DFT results

crystal, symmetry, functional, result
cubic Cs3CrF6 (cesium chromium fluoride), "Fm-3m, #225", r²SCAN, unit cell volume (Z = 4) 834.1 Å³
orthorhombic Nb3P4 (niobium phosphide), "Immm, #71", vdW-DF, volume of the conventional unit cell 232.0 Å³; number of atoms in the cell 14
LaGa, Pm-3m, PET-MAD-S 1.6 (machine-learned potential), cell volume (Z = 1) 54.10 Å³
delafossite CuScO2, R-3m, r²SCAN+rVV10, conventional cell volume (hexagonal axes) 151.2 Å³; number of formula units Z 3
orthorhombic MoP2 (molybdenum phosphide), "Cmc2_1, #36", PBEsol, unit cell volume (12 atoms) 172.1 Å³
AgInS2, P3m1, r²SCAN, conventional cell volume 86.68 Å³; number of formula units Z 1
Bi3SbSeTe5, R3m, rev-vdW-DF2, "volume of the conventional unit cell (hexagonal axes, 30 atoms) 995.3 Å³"
triclinic BeAu2SiTeSe3, "P1, #1", PBEsol, cell volume 181.8 Å³; number of atoms in the cell 8
orthorhombic Li2RhH3 (lithium rhodium hydride), "Cmmm, #65", r²SCAN, unit cell volume (24 atoms) 175.2 Å³
rhombohedral CdAt2, "R-3m, #166", PET-MAD-S 1.6+D3(BJ) (machine-learned potential), "cell volume V (hexagonal axes, 9 atoms) 337.9 Å³; volume per atom 37.54 Å³"
tetragonal W-Fe-Ni-Al compound WFe4NiAl4, "P4/nmm, #129", PBEsol, cell volume V (20 atoms) 234.0 Å³
trigonal Al5InAs6 (aluminum indium arsenide), "P31m, #157", RPBE, volume of the unit cell 299.8 Å³; number of formula units Z 1; volume per atom 24.98 Å³